| compound | symmetry | theory | remark | result |
|---|---|---|---|---|
| RuOsGe3 | Pnc2 | r²SCAN+rVV10 | - | magnetic moment per formula unit 0.00 μB |
| KYMgTe3 | Cmcm | DFT (r2SCAN) | - | net magnetisation per formula unit 0.00 μ_B |
| Pb4SiO4Br4 | P21/c | r²SCAN+rVV10 | - | total magnetic moment per formula unit 0.00 μB |
| Na3Ga3VO8 | C2/m | r²SCAN+U | - | magnetic moment 0.00 μB per formula unit |
| CePd6O8 | Pm-3 | DFT (r2SCAN) | - | total moment μ_tot 0.00 μB per formula unit |
| inverse spinel copper(II) ferrite | Imma | DFT (r2SCAN) | - | magnetic moment per formula unit 1.00 μB |
| ScPt2Be3 | P6/mmm | DFT (r2SCAN) | - | magnetic moment per formula unit 0.42 μB |
| WFeSi | F-43m | DFT (PBEsol) | - | magnetic moment 0.00 μB per formula unit |
| AgReF6 | P42/mcm | DFT (r2SCAN) | the magnetic order is undecided | magnetic moment per formula unit 0.00 μB |
| Ag3Co2Cl8 | C2/m | r²SCAN+U | - | magnetic moment 5.11 μB per formula unit |
| L12 Pt3Fe | - | DFT-LDA | not the ground state | magnetic moment 4.13 μB per formula unit |
| EuMo6S8 | R-3 | DFT (r2SCAN) | - | net magnetic moment 6.07 μB/formula unit |
| Zr5RuCo4 | P4/mmm | DFT (r2SCAN) | - | magnetic moment 4.00 μB/formula unit |
| RbMgCrF6 | P312 | PBEsol+U | another spin order may be lower | net moment per formula unit 3.00 μB |
| LiRe2Al5 | P4/mmm | DFT (r2SCAN) | - | magnetic moment 0.00 μB per formula unit |
| Sr6Mg23Bi | Fm-3m | DFT (r2SCAN) | - | total spin moment 0.00 μB/formula unit |